## TlS2IO8 (space group C2/m, monoclinic)
r2SCAN results
elastic constant (C46): -5.2 GPa